Simulation summary

GGA-PBEsol predicts that Hg8SeS3Te4 (space group C2) has a conventional cell volume (32 atoms) of 967.2 Å³ and a volume per atom of 30.23 Å³.

PET-OMAD-S (machine-learned potential) gives Y<sub>4</sub>CTe<sub>2</sub> (space group C2/m) a unit-cell volume of 336.4 Å³, a number of formula units Z of 2 and a volume per atom of 24.03 Å³.

MACE-MPA-0+D3(BJ) (machine-learned potential) predicts that PdF<sub>4</sub> (palladium tetrafluoride) (space group Fdd2) has a cell volume (40 atoms) of 539.0 Å³ and a volume per atom of 13.48 Å³.

r²SCAN gives MgLa<sub>2</sub>FeSe<sub>6</sub> (space group R-3) (remark: doubtful) a unit-cell volume (hexagonal axes, Z = 3) of 736.1 Å³.

r²SCAN+U predicts that Ra<sub>2</sub>Cu<sub>2</sub>Cm<sub>2</sub>Ti<sub>2</sub>O<sub>11</sub> (space group P4/mmm) has a unit cell volume of 248.5 Å³, a number of atoms in the cell of 19 and a volume per atom of 13.08 Å³.

AM05 predicts that Zr<sub>3</sub>PbO<sub>8</sub> (space group I-42m) has a volume of the unit cell of 278.8 Å³ and a number of formula units Z of 2.

LAK gives Li<sub>2</sub>TlPO<sub>4</sub> (space group I-42m) a unit cell volume of 203.0 Å³ and a number of atoms in the cell of 16.

PET-MAD-S 1.6 (machine-learned potential) gives Mg2Ir2Al (space group Immm) a unit cell volume of 169.0 Å³, a number of atoms in the cell of 10 and a volume per atom of 16.90 Å³.

GGA-PBEsol predicts that ZrMn<sub>2</sub>Zn<sub>3</sub> (space group P4/mmm) (remark: not the ground state) has a volume of the unit cell (Z = 1) of 86.95 Å³.

LDA predicts that Ta<sub>2</sub>CB (space group P-3m1) has a cell volume V (8 atoms) of 96.02 Å³.

HSE predicts that Ag<sub>3</sub>AuCd<sub>2</sub>O<sub>8</sub> (space group P-1) has a cell volume of 175.3 Å³, a number of formula units Z of 1 and a volume per atom of 12.52 Å³.

r²SCAN+rVV10 predicts that PdSe<sub>2</sub>S<sub>4</sub>Br<sub>2</sub> (space group P-1) has a unit cell volume of 228.0 Å³, a number of atoms in the cell of 9 and a volume per atom of 25.33 Å³.